Computed values

According to r²SCAN, TaNiIr [C2/m] has an electrons per atom (filled shells, Ta 5d) of 3.9, a band centre from the Fermi level (filled shells, Ta 5d) of -3.57 eV, an electrons per atom (filled shells, Ni 3d) of 8.8, a band centre from the Fermi level (filled shells, Ni 3d) of -2.10 eV, an electrons per atom (filled shells, Ir 5d) of 7.9 and a band centre from the Fermi level (filled shells, Ir 5d) of -3.81 eV.
At the GGA-PBEsol level, Nb₂MnAu₉ [P4/mmm] shows a spin polarisation near the Fermi level of -12.52 % and a largest spin moment on one atom of 4.256 μB.
According to r²SCAN+rVV10, Ni₂PtS₆ [C2/m] (evaluated at temperature T = 300 K) has a lattice thermal conductivity within one 100 nm grain (a) of 1.8 W/(m K), a lattice thermal conductivity within one 100 nm grain (b) of 38 W/(m K) and a lattice thermal conductivity within one 100 nm grain (c) of 14 W/(m K).
According to r²SCAN+rVV10, CH₆N₂ [P2₁/c] has a nearest neighbours (H–N) of 1.02 Å and a nearest neighbours (C–H) of 1.09 Å.
At the HSE06+SOC level, AlSb/Al0.5625Ga0.4375As0.0625Sb0.9375 on GaSb(001) shows an electron barrier from the first layer into the second of -0.036 eV, a hole barrier from the first layer into the second of -0.156 eV, a theoretical first layer's gap of 1.456 eV and a theoretical second layer's gap of 1.264 eV.
At the r²SCAN level, Cu₂Au₈Sn [Cmmm] shows a states at the Fermi level per eV per atom of its element (Cu 3d) of 0.11, a states at the Fermi level per eV per atom of its element (Au 5d) of 0.080, a states at the Fermi level per eV per atom of its element (Sn 5s) of 0.079 and a states at the Fermi level per eV per atom of its element (Sn 5p) of 0.56.
At the r²SCAN+rVV10 level, Na₃Tl₃MgI₈ [R-3m] shows a field gradient Vzz (Na) of 0.162 ×10²¹ V/m², a field gradient's asymmetry (Na) of 0.41, a quadrupole coupling size (Na) of 0.408 MHz, a highest NQR line (Na) of 0.210 MHz, a field gradient Vzz (Tl) of -5.54 ×10²¹ V/m² and a field gradient's asymmetry (Tl) of 0.60.
At the HSE level, GeTe₂ [C2/c] shows a theoretical band gap with spin-orbit coupling of 0.00 eV. When GeTe2 (phase not stated) is measured, the optical gap is 0.7 eV (film, crystallised by annealing at 200 C, 100 nm thick, Tauc plot).
According to r²SCAN+rVV10 shifted to the HSE06 gap, C₁₈H₁₇ClO₂S [P-1] has a refractive index at 589 nm (at 42° from c) of 1.71, a refractive index at 589 nm (at 44° from b) of 1.87 and a refractive index at 589 nm (at 29° from a) of 2.01.
At the GGA-PBEsol level, a (11-20) film of Ti2InN (about 9 Å thick (on the ordered crystal's own axes), with Ga for the outermost In) shows a mean distance to the nearest neighbour of 2.222 Å, a height between the outermost atoms of 7.430 Å and a distance from a replaced site to the nearest atom of the rest of the film of 2.858 Å.
According to a dielectric-dependent hybrid+SOC, the interface of β-Al₀.₂₅In₀.₂₅Ga₁.₅O₃ with β-Al₀.₅Ga₁.₅O₃, strained to β-Ga₂O₃ (−201) (remark: this method failed a lab check: barrier for holes) has a hole barrier from the first layer into the second of 0.101 eV.
At the r²SCAN level, Sr₂NiSi₃ [Fmmm] shows an energy of formation of -0.56 eV/atom.
At the r²SCAN level, LaScAu₄ [P4/mmm] shows a plasma frequency of 4.23 eV, a rms Fermi velocity of 5.64 ×10⁵ m/s, a resistivity times mean free path of 16.4 ×10⁻¹⁶ Ω m², a lowest plasma frequency of 4.22 eV, a highest plasma frequency of 4.24 eV and a resistivity times mean free path along best axis of 16.2 ×10⁻¹⁶ Ω m².
According to r²SCAN+rVV10, C12HNF10 [C2] has a nearest neighbours (H–N) of 1.01 Å, a nearest neighbours (C–F) of 1.33 Å and a nearest neighbours (C–N) of 1.38 Å.
At the r²SCAN+rVV10 level, Cs3TlNp3Se8 [R-3m] shows a nearest neighbours (Np–Se) of 2.86 Å, a nearest neighbours (Tl–Se) of 3.02 Å and a nearest neighbours (Cs–Se) of 3.58 Å.
At the LC-ωPBE level, ordered Sr₀.₅Ca₀.₅WO₄ [I-4] shows a theoretical smallest direct gap of 11.58 eV.
At the r²SCAN level, Ti₂MoCu [Fm-3m] shows a density of 7.095 g/cm³, a mean distance to the nearest neighbour of 2.687 Å, a lattice constant a of 6.205 Å and a mean distance from the Cu site to its 8 nearest neighbours of 2.687 Å.
At the strained cells' stresses (r²SCAN) level, Tl4SrTe3 [I4/mcm] (temperature: 600, bands: hse06, carriers: holes, doping: 19) shows a longitudinal modulus, as AMSET was given it of 45 GPa.
According to r²SCAN, MnNi4Cu [P21/m] has a nearest neighbours (Ni–Ni) of 2.43 Å, a nearest neighbours (Ni–Cu) of 2.47 Å and a nearest neighbours (Mn–Ni) of 2.50 Å.
According to r²SCAN, LaGa2H2 [P-3m1] has a net moment of 0.00 μB/atom.
At the r²SCAN level, SrBiO₃ [C2/m] shows a gap slope with pressure of 7.2 meV/GPa, a theoretical gap slope with log volume of -0.86 eV, a theoretical least direct gap slope with log volume of -1.85 eV and a hydrostatic bulk modulus of 120 GPa.
At the r²SCAN level, Heusler ScPd₂Al [Fm-3m] shows a highest phonon energy of 38 meV.
According to r²SCAN+rVV10, K2ZnGeTe4 [I-42m] has an electron mass (in the ab plane) of 0.31 m_e and an electron mass (along c) of 0.32 m_e.
According to PET-MAD-S 1.6 (machine-learned potential), Ir₄CuAuZn₆ [C2/m] (Immm site ordering) has a volume of 13.6 Å³/atom.
According to r²SCAN, SrMg₅Au₃ [Cmcm] has a unscreened plasma energy of free electrons of 4.83 eV, a least unscreened plasma energy over polarisations of 3.68 eV, a lowest plasmon of 8.26 eV, a plasmonic quality −ε1/ε2 at 633 nm of 1.2, a sunlight absorbed by an opaque piece of 24 % and a daylight through a 10 nm film of 35 %.
At the r²SCAN with HSE06 band edges level, Te-site vanadium in Ba₂SrTeO₆ [R-3] (remark: further charges may be stable) shows a zero phonon line (electron capture at charge 0) of 3.70 eV, a relaxation energy (electron capture at charge 0) of 1.67 eV, a mean phonon energy (electron capture at charge 0) of 54 meV, a lower bound on the Huang Rhys factor (electron capture at charge 0) of 31.0 and an emission peak if radiative (electron capture at charge 0) of 2.03 eV.
At the r²SCAN level, Mn₆Ni₁₆As₇ [Fm-3m] shows a net moment of 0.89 μB/atom.
According to r²SCAN, ZnAs₂O₄ [P4₂/mbc] (evaluated at temperature T = 300 K) has a lattice thermal conductivity within one 100 nm grain (a) of 1.5 W/(m K), a lattice thermal conductivity within one 100 nm grain (b) of 1.5 W/(m K) and a lattice thermal conductivity within one 100 nm grain (c) of 3.9 W/(m K).
At the r²SCAN level, TiCoPtZn [F-43m] shows a states at Fermi level with spin-orbit coupling of 0.32 per eV per atom and a cohesive energy with spin-orbit coupling of 4.61 eV/atom.
According to strained cells' stresses (r²SCAN+rVV10), SrCaPbSe₃ [I4mm] (temperature: 600, bands: hse06, carriers: electrons, doping: 19) has a longitudinal modulus, as AMSET was given it of 90 GPa.
According to PBEsol+DMFT, VInF3 [Pm-3m] (-1% biaxial strain in the (111) plane) has a largest lasting moment of a d shell in the paramagnet of 2.951 μB and a largest instantaneous moment of a d shell of 2.991 μB.
According to r²SCAN+U, K₂CoSiO₄ [Pca2₁] has a net moment of 0.00 μB/atom.